Q: What does Boltzmann equation in PET-MAD, on a structure that the potential relaxed and DFT didn't give for MgCd2Sb2 (space group P42/nmc) (temperature: 300)?
A: The coherence (tunnelling) conductivity normalised to total κ_L at 300 K (BTE, MLIP force constants) is 31.85 %, the Γ_4ph/Γ_total of heat-carrying modes (300 K, BTE, ML potential) is 18.5 %, the mean free path above which phonons carry half of the heat at 300 K (Boltzmann transport, machine-learned potential) is 17.3 nm, the lattice contribution to the a-axis thermal conductivity at 300 K (MLFF + BTE) is 0.67 W/m·K, the lattice contribution to the thermal conductivity along b at 300 K (Boltzmann transport, ML interatomic potential) is 0.67 W/m·K and the κ_ph ∥ c (300 K, BTE, ML potential) is 0.53 W/m·K.